Simulation summary

Cs3AuCl2 [I4/mmm]
functional: HSE06 hybrid DFT
unit cell volume: 552.1 Å³
number of atoms in the cell: 12
volume per atom: 46.01 Å³

YNbSe4 [P-6m2]
functional: DFT-LDA
unit cell volume (Z = 1): 140.7 Å³
volume per atom: 23.46 Å³

HfZrTi2N4 [Cmmm]
functional: DFT (PBEsol)
unit cell volume (16 atoms): 169.4 Å³

Sr2GaAsSe5 [Cmc21]
functional: r2SCAN+rVV10
unit cell volume: 921.2 Å³
number of atoms in the cell: 36

Ba2CaAs2 [Ibam]
functional: PET-OMAD-S (machine-learned potential)
unit cell volume (Z = 4): 694.3 Å³

TaRu [R-3m]
functional: r2SCAN meta-GGA
unit cell volume (hexagonal axes, 6 atoms): 97.41 Å³

TiS2 [P63/mmc]
functional: rev-vdW-DF2
unit cell volume: 113.9 Å³
number of formula units Z: 2
volume per atom: 18.98 Å³

Fe4CoGe2 [R-3m]
functional: r2SCAN meta-GGA
unit cell volume (hexagonal axes): 254.5 Å³
number of atoms in the cell: 21